Simulation summary

monoclinic Rb₃Cu₃Co₂S₆ (space group C2); DFT (r2SCAN); mass density 4.19 g/cc; energy relative to competing phases 8 meV/atom; cohesive energy 3.69 eV per atom; density of states at the Fermi energy 0.45 per eV per atom